formula, space group, case, functional, remark, result
Sr2ScCrAsO3, "P4/nmm, #129", -, r²SCAN, -, ⟨V_Bader⟩(Sr) 17.3 Å^3; ⟨V_Bader⟩(Sc) 8.6 Å^3; ⟨V_Bader⟩(Cr) 14.0 Å^3; ⟨V_Bader⟩(As) 29.8 Å^3; ⟨V_Bader⟩(O) 15.4 Å^3
Sr3Zn2Sn3, "Cmcm, #63", -, r²SCAN, -, Re εr at 633 nm wavelength 7.0; dielectric loss factor ε″ at 633 nm wavelength 25
YPtNi, "P-62m, #189", -, PET-OMat-S (machine-learned potential), without LO-TO splitting, top zone-centre optical mode 257 1/cm
YThPd2, "Amm2, #38", -, r²SCAN, -, interband part of Im ε(ω) at a photon energy of 3 eV 10; interband part of Im ε(ω) at a photon energy of 5 eV 9.9
CoTe2, P-3m1, Co 2p3/2 core level, HSE, -, XPS binding energy referenced to EF 776.08 eV
PdNi8, "I4/mmm, #139", -, vdW-DF2, -, mean atomic volume 12 Å³/atom
MnAg2, "Immm, #71", -, r²SCAN, the magnetic order is undecided, net magnetization 1.4 μB/atom
14H-SiC, P3m1, -, r²SCAN, -, "Λ at κ_cum/κL = 0.5 (r2SCAN phonon BTE, 300 K) 541.0 nm; isotope-pure κph at room temperature, averaged over directions (BTE, r2SCAN) 382.46 W/m·K; 4-phonon to total scattering rate ratio for heat-carrying modes (phonon BTE, r2SCAN, 300 K) 1.1 %; increase in κL from natural abundance to isotopically pure at room temperature in r2SCAN 12.8 %"
cation-ordered rock-salt trilithium niobate, -, "missing Li atom (V(Li)), at the defect's most favorable μ limit", r2SCAN with HSE06 band edges, -, midgap formation energy 0.58 eV
BaSrScNbO6, "R3, #146", -, GW (G0W0 from r2SCAN), -, calculated energy gap 4.6 eV
YSc3Zn8, "P3m1, #156", -, r²SCAN, -, density of electronic states at εF 0.71 per eV per atom
CaFeCoSi2, "I-4m2, #119", -, r²SCAN, -, stiffness matrix element C11 218 GPa; stiffness matrix element C12 62.8 GPa; stiffness matrix element C13 60.2 GPa; stiffness matrix element C33 145 GPa; stiffness matrix element C44 84.0 GPa; stiffness matrix element C66 76.2 GPa